Simulation summary

Tl<sub>3</sub>VO<sub>4</sub> (space group Imm2, #44), hole-type charge carriers | r²SCAN + SOC | maximum power factor per unit relaxation time (PF/τ) for Seebeck magnitudes ≥ 100 μV/K at 300 K 9.3 ×10¹⁰ W/(m K² s)
La<sub>0.625</sub>Y<sub>0.375</sub>ScO<sub>3</sub> (space group Pnma, #62), random mixed crystal | r²SCAN | formation energy -3.8 eV/atom
La<sub>2</sub>MgMoO<sub>6</sub> (space group P-1, #2) | r²SCAN+U shifted to the HSE06 gap | 589 nm refractive index for polarization 30° off the c-axis 2.22 | refractive index n at 22° from [100] (λ = 589 nm) 2.29 | RI at 589 nm (vibration direction 26° from b) 2.33
Ba2PuNbO6 (space group C2/m) | r²SCAN+U | magnitude of the Pu spin magnetic moment with spin-orbit coupling 4.15 Bohr magnetons
YZnGaO<sub>4</sub> (space group Cm, #8) | r²SCAN | formation energy -2.6 eV/atom
HfFeIr (space group Imma, #74) | r²SCAN | first-neighbor distance r(Fe–Fe) 2.44 Å | minimum Fe–Ir interatomic distance 2.55 Å | minimum Hf–Fe interatomic distance 2.90 Å
Eu<sub>4</sub>Ge<sub>3</sub>Si (space group Pmm2, #25) | r²SCAN | average volume per atom 26 Å^3/atom
CaLaRh<sub>2</sub>Al<sub>4</sub> (space group Amm2, #38) | r²SCAN | real part of the dielectric constant at a wavelength of 633 nm -3.3 | optical dielectric constant (imaginary part, 633 nm) 12
Sr4AsBr5 (space group #12) | r²SCAN+rVV10 shifted to the HSE06 gap | refractive index (589 nm, nearly ⊥ ab plane) 2.00 | refractive index n at 4° from [100] (λ = 589 nm) 2.04 | index of refraction for b-polarized light (589 nm) 2.09
HfZrO<sub>4</sub> (space group Pc, #7), Sr–Sr complex (Sr<sub>Hf</sub>–Sr<sub>Hf</sub>), ordered alloy phase | PBE0 (remark: Sr_Hf–Sr_Hf(-4) can rearrange into a lower defect) | charge-state transition level (2-/4-) referenced to the VBM 2.06 eV
Pb<sub>4</sub>Se<sub>3</sub>S (space group Cm, #8) | PET-OMat-S (machine-learned potential) | lowest optical-branch frequency at the BZ center (negative for an imaginary mode) 17.91 cm⁻¹
(11-20)-oriented KTaO<sub>3</sub> surface (space group R-3, #148), d<sub>slab</sub> = 5.4 Å | r²SCAN+rVV10 | VBM depth below vacuum 6.3 eV
BaAu<sub>4</sub>In<sub>2</sub> (space group I4/mmm, #139) | r²SCAN | imaginary part of the interband dielectric function at 3 eV 8.7 | imaginary part of the interband dielectric function at 5 eV 4.2
TiIr<sub>4</sub>Al<sub>3</sub> (space group I4/mmm, #139) | PET-OMat-S (machine-learned potential) | formation energy -0.9 eV/atom
V2Ru5GaB2 (space group P4/mbm) | r²SCAN | minimum Ru–B interatomic distance 2.12 Å | minimum Ru–Ga interatomic distance 2.52 Å | minimum V–B interatomic distance 2.55 Å
RuCu<sub>2</sub>Al<sub>2</sub> (space group I4/mmm, #139) | r²SCAN | magnetic moment per atom 0.0 μB/atom
wakefieldite (YVO<sub>4</sub>), Mg dopant on an Y site | r²SCAN with HSE06 band edges | zero-phonon energy for electron capture at a centre of charge 0 3.46 eV | lattice relaxation energy for electron capture by the 0 charge state 0.67 eV | average vibrational quantum for electron capture by a centre of charge 0 70 meV | lower limit of the Huang-Rhys parameter for electron capture at q = 0 9.6 | classical activation energy for non-radiative electron capture by a centre of charge 0 2.91 eV | emission peak energy for radiative electron capture in charge state 0 2.79 eV
TiV(PO<sub>4</sub>)<sub>3</sub> (space group R3c, #161) | r²SCAN (remark: has imaginary modes) | electronic part of the relative permittivity (ε<sub>el</sub>) 4.60 | refractive index (RI) 2.14 | birefringence 0.110 | reflectivity below the band gap 0.132 | high-frequency polarizability α<sub>∞</sub> 29.0 Å³ per formula unit | highest LO frequency of the IR-active modes 1266 cm⁻¹
Tc<sub>9</sub>Ge (space group Amm2, #38) | the RPA on formation and cohesion (on r²SCAN's orbitals) | random-phase-approximation (RPA) formation energy -0.07 eV/atom | cohesive energy in the random-phase approximation 6.69 eV/atom
BaOs2O6 (space group P-31m) | SevenNet-l3i5 (machine-learned potential) | formation energy -1.5 eV/atom
Mg<sub>3</sub>Mn<sub>2</sub>Si<sub>4</sub>O<sub>14</sub> (space group C2/c, #15) | r²SCAN+U | convex hull distance ΔE<sub>hull</sub> 76 meV per atom | mass density 3.31 g/cm3
BaSrTa2O7 (space group Immm), at 300 K | r²SCAN | median mean free path Λ of thermal energy carriers 13 nm | v<sub>median</sub> of heat-carrying phonons 2.6 km/s | median heat-carrier lifetime 4.8 ps
Cr<sub>2</sub>RhN (space group P-6m2, #187), neutral N-on-Cr antisite, 36-atom supercell, referenced to the pure elements | r²SCAN | E<sub>form</sub> 3.1 eV
As<sub>2</sub>TeSe<sub>2</sub> (space group C2/m, #12) | r²SCAN and r²SCAN+rVV10 | electronic part of the relative permittivity (ε<sub>el</sub>) 17.6 | ionic dielectric constant ε<sub>ion</sub> 56.4 | refractive index (RI) 4.19 | birefringence 1.085 | reflectivity below the band gap 0.378 | high-frequency polarizability α<sub>∞</sub> 26.4 Å³ per formula unit
HfSnO4 (space group P2/c), temperature: 300 | r²SCAN | c-axis phonon thermal conductivity κ<sub>ph</sub> at T = 300 K (Boltzmann transport equation, r²SCAN meta-GGA) 18.41 W/(m K)
Pd<sub>2</sub>GaAl<sub>8</sub> (space group C2/m, #12) | r²SCAN | 46 component of the elastic stiffness tensor in Voigt notation -0.8 GPa
MoPd<sub>8</sub>Pt<sub>2</sub> (space group P-1, #2) | r²SCAN | Fermi-level density of states 0.83 per eV per atom
Sc2S3 (space group C2/m), O on S's site, site 4i at 0.26 0 0.76, in the growth that favours it most | r²SCAN with HSE06 band edges | formation energy (charge +2, Fermi level at VBM) 1.78 eV | formation energy (charge 0, Fermi level at VBM) 0.79 eV
NaBa<sub>4</sub>B<sub>10</sub>O<sub>18</sub>BrF<sub>2</sub> (space group P2<sub>1</sub>/c, #14) | r²SCAN | hole effective mass along [010] 6.7 m0 | hole mass 29° off [101] 9.4 m0
CsLiPaTe<sub>4</sub> (space group P2<sub>1</sub>/m, #11) | r²SCAN+rVV10 | Drude plasma energy ħΩ_p 1.97 eV | square root of the mean-square Fermi velocity 5.57 ×10⁵ m/s | product of resistivity and mean free path 73.3 ×10⁻¹⁶ Ω m² | smallest intraband plasma frequency 0.03 eV | highest plasma frequency ω<sub>p</sub> in any direction 3.41 eV | electrical resistivity times electron mean free path (ρ·λ) for transport along the best axis 24.5 ×10⁻¹⁶ Ω m²
TiCoAl (space group P6<sub>3</sub>/mmc, #194) | r²SCAN | average atomic basin volume of titanium from Bader analysis 10.5 Å^3 | average atomic basin volume of cobalt from Bader analysis 17.9 Å^3 | average atomic basin volume of aluminum from Bader analysis 12.8 Å^3
Ca<sub>2</sub>FeRuB<sub>2</sub> (space group P-4m2, #115) | r²SCAN+rVV10 | layer thickness d (between outermost atomic centres) 4.96 Å | lattice strain on going from bulk to free-standing monolayer -2.7 % | stacking period per layer in the parent crystal 8.16 Å | shortest interatomic distance between layers 4.19 Å